Within r2SCAN meta-GGA, PuAlSrO$_{6}$ (P$\bar{3}$1c, No. 163) is found to have a local magnetic moment on Pu of 1.17 μB and a local magnetic moment on O of -0.06 μB.